First-principles data

NiPb2S5U in Cmc21, orthorhombic
functional: r2SCAN
DOS(EF): 0.39 per eV per atom

Ni3S2Te2V in Cmm2, orthorhombic
functional: r2SCAN
DOS(EF): 0.68 per eV per atom

YSc2AgN in P4/mmm
functional: r2SCAN
DOS(EF): 0.63 per eV per atom

Al4CaW2 in I4/mmm, tetragonal
functional: r2SCAN
DOS(EF): 0.51 per eV per atom

Ta3Ge in P42/n
functional: r2SCAN
DOS(EF): 0.47 per eV per atom

Ga3Mg2Sc in P4/mmm, tetragonal
functional: r2SCAN
DOS(EF): 0.36 per eV per atom

CuSc2 in Cmcm, orthorhombic
functional: r2SCAN
DOS(EF): 0.97 per eV per atom

TaZn in P4/mmm, tetragonal
functional: r2SCAN
DOS(EF): 0.60 per eV per atom

MgSc6Te8 in Fm-3m, cubic
functional: r²SCAN+rVV10
DOS(EF): 0.41 per eV per atom

Ga2InZn in P21/m, monoclinic
functional: r2SCAN
DOS(EF): 0.32 per eV per atom

B3CoW3 in Cmcm, orthorhombic
functional: r2SCAN
DOS(EF): 0.38 per eV per atom

As5GeLa6 in C2/m, monoclinic
functional: r²SCAN+rVV10
DOS(EF): 0.60 per eV per atom